BaZrIrAl [F-43m] by HSE -> unit-cell volume (Z = 4) 326.5 Å³, volume per atom 20.41 Å³
InS (indium monosulfide) [Pnnm] by r²SCAN -> conventional cell volume (8 atoms) 198.8 Å³
TaBSe3 [P3m1] by r²SCAN+rVV10 -> unit cell volume 93.65 Å³, number of formula units Z 1
Sr6Cu2AuBi3 [Immm] by PET-MAD-S 1.6 (machine-learned potential) -> volume of the unit cell 760.1 Å³, number of formula units Z 2
Cu2ZnSiSe3Te [Cm] by r²SCAN -> volume of the unit cell 359.0 Å³, number of formula units Z 2
BaBiO2I [I4mm] by WC -> unit-cell volume 237.1 Å³, number of atoms in the cell 10, volume per atom 23.71 Å³
zinc-blende BeS [F-43m] by r²SCAN -> volume of the conventional unit cell 115.4 Å³, number of formula units Z 4, volume per atom 14.43 Å³
VRh [P4/mmm] by revTPSS -> cell volume V (Z = 1) 26.51 Å³
RuIr3 [Pm-3m] by vdW-DF3-opt2 -> volume of the conventional unit cell 56.42 Å³, number of atoms in the cell 4, volume per atom 14.10 Å³
Se (selenium) [P3121] by PBE+D3 -> volume of the conventional unit cell 77.57 Å³, number of atoms in the cell 3
Ba2AlBiO6 [Fm-3m] by B1WC -> unit cell volume (40 atoms) 522.0 Å³
Sr2Mn12As7 [P-6] by r²SCAN -> unit cell volume 366.9 Å³, number of formula units Z 1